crystal  space group  method  result
α-Nb₂C  Pnma  revTPSS  conventional cell volume (12 atoms) 166.9 Å³
Mg2AgGaSe3S  Cm  SevenNet-l3i5 (machine-learned potential)  conventional cell volume 406.6 Å³; number of formula units Z 2
Li₂PdIn  F-43m  PBEsol  conventional cell volume 250.6 Å³; number of formula units Z 4; volume per atom 15.66 Å³
MgNiGe₂  Cmcm  PBEsol  conventional cell volume (16 atoms) 261.3 Å³
CaCu5-type ThCo₅  -  PBE  conventional cell volume 85.02 Å³; number of formula units Z 1; volume per atom 14.17 Å³
Nb12Bi3Sb  Fm-3  r²SCAN  conventional cell volume (Z = 4) 1214 Å³
KNO  C2/m  r²SCAN  conventional cell volume (Z = 4) 187.3 Å³; volume per atom 15.61 Å³
CrMnCoSi  F-43m  r²SCAN  conventional cell volume (Z = 4) 178.7 Å³